Simulation summary

Task: estimate the r²SCAN result for K4SnO4 (space group P-1).
Answer: E(VB) − E(VB−1) 0.00 eV

Task: estimate the r2SCAN+rVV10 result for HgIn2SnI4 (space group C2/m).
Answer: E(VB) − E(VB−1) 0.79 eV

Task: estimate the r²SCAN result for N8 O1 Ra1 Si6 (space group Imm2).
Answer: E(VB) − E(VB−1) 0.32 eV

Task: estimate the r2SCAN+rVV10 result for Cs2Sn2SeS2 (space group C2/m).
Answer: E(VB) − E(VB−1) 0.69 eV

Q: What does r2SCAN+rVV10 give for C11H15N3O3 (space group P-1)?
A: The E(VB) − E(VB−1) is 0.13 eV.

Task: estimate the r2SCAN+rVV10 result for CaC2S2O6F6 (space group R-3).
Answer: E(VB) − E(VB−1) 0.01 eV

Task: estimate the r²SCAN result for Ca1 Ga1 Nb1 O5 (space group C2/c).
Answer: E(VB) − E(VB−1) 0.11 eV

Task: estimate the r2SCAN+rVV10 result for Cl6 Ir1 K2 Li1 (space group P-3m1).
Answer: E(VB) − E(VB−1) 0.03 eV

Task: estimate the r²SCAN result for V2Ru2SbAs (space group Pm).
Answer: E(VB) − E(VB−1) 0.00 eV

Q: What does r2SCAN+rVV10 give for Ca1 S1 Se1 Sr1 (space group R3m)?
A: The E(VB) − E(VB−1) is 0.00 eV.

Q: What does r2SCAN+rVV10 give for Cu1 Ga4 In1 Se8 (space group P-42m)?
A: The E(VB) − E(VB−1) is 0.00 eV.

Task: estimate the r2SCAN+rVV10 result for Ag1 K3 Se6 Zr2 (space group C2/m).
Answer: E(VB) − E(VB−1) 0.15 eV

Q: What does r²SCAN give for Na3Mg(CO3)2Cl (space group Fd-3)?
A: The E(VB) − E(VB−1) is 0.00 eV.

Q: What does r2SCAN+rVV10 give for Ca1 Cl4 Li1 Na1 (space group Imma)?
A: The E(VB) − E(VB−1) is 0.00 eV.

Task: estimate the r2SCAN+rVV10 result for Br5 Fr4 Tl1 (space group I4).
Answer: E(VB) − E(VB−1) 0.55 eV

Q: What does r²SCAN give for F8 Li2 Pb1 Zr1 (space group I-4)?
A: The E(VB) − E(VB−1) is 1.30 eV.

Q: What does r2SCAN+rVV10 give for Ca[B(OH)4]2·2H2O (space group P2/c)?
A: The E(VB) − E(VB−1) is 0.00 eV.

Q: What does r2SCAN+rVV10 give for Cs1 Li1 Se1 (space group P4/nmm)?
A: The E(VB) − E(VB−1) is 0.00 eV.

Q: What does r²SCAN give for Ba1 O12 P4 Rb2 (space group I-4)?
A: The E(VB) − E(VB−1) is 0.00 eV.

Task: estimate the r²SCAN result for Li3Y3HfSe8 (space group R-3m).
Answer: E(VB) − E(VB−1) 0.00 eV

Task: estimate the r²SCAN result for platinum diarsenide (PtAs2) (space group Pa-3).
Answer: E(VB) − E(VB−1) 0.53 eV

Task: estimate the r2SCAN+rVV10 result for Cs1 Cu1 O1 (space group Cmcm).
Answer: E(VB) − E(VB−1) 0.25 eV

Q: What does r2SCAN+rVV10 give for Ba3Ta2S8 (space group R-3m)?
A: The E(VB) − E(VB−1) is 0.11 eV.

Task: estimate the r²SCAN result for Zn(H2PO2)2·H2O (space group P21/c).
Answer: E(VB) − E(VB−1) 0.00 eV